DFT results

[Boltzmann equation in r2SCAN+U] Mg4NiO5 [#166], temperature: 300 (remark: without scattering by spins): mean lattice thermal conductivity in r2SCAN+U at 300 K = 20.8 W/(m K), lattice thermal conductivity in its worst direction at 300 K by the Boltzmann equation in r2SCAN+U = 12.46 W/(m K), ratio of the best direction's lattice thermal conductivity to the worst's at 300 K by the Boltzmann equation in r2SCAN+U = 2.00